Simulation summary

Formula & Space group & Functional & Result \\
\hline
tetragonal RuIrGeSi & P4mm & SevenNet-l3i5 (machine-learned potential) & unit-cell volume (Z = 1) 55.70 Å³ \\
lacunar spinel GaNb4S8 & - & revPBE & unit cell volume (52 atoms) 1043 Å³; volume per atom 20.06 Å³ \\
ScInAl2N4 & C2/m & r2SCAN & unit cell volume (16 atoms) 162.2 Å³; volume per atom 10.14 Å³ \\
W2MoGe6 & C222 & PBEsol & unit cell volume (18 atoms) 268.1 Å³; volume per atom 14.90 Å³ \\
tetragonal Ba6ZrSe6S2 & I4/mmm & PBEsol & unit cell volume (30 atoms) 1038 Å³ \\
HfC & P63mc & PET-OMAD-S (machine-learned potential) & cell volume 115.8 Å³; number of atoms in the cell 8; volume per atom 14.47 Å³ \\
trigonal lead zinc telluride (PbZnTe2) & P3m1 & r2SCAN & cell volume V 131.1 Å³; number of atoms in the cell 4; volume per atom 32.77 Å³ \\
tetragonal YAlOSe2 & P4/nmm & PBEsol & unit cell volume 187.5 Å³; number of atoms in the cell 10 \\
monoclinic SnSiGe2O8 & C2 & PBEsol & conventional cell volume 367.5 Å³; number of formula units Z 2 \\
triclinic Si2GeN4 & P1 & PET-OMat-S (machine-learned potential) & unit cell volume (28 atoms) 317.2 Å³; volume per atom 11.33 Å³ \\
Ni2MnGe & P4/mmm & r2SCAN & conventional cell volume (Z = 1) 48.40 Å³ \\
alpha-quartz GeO2 & - & PBEsol & conventional cell volume (Z = 3) 122.7 Å³ \\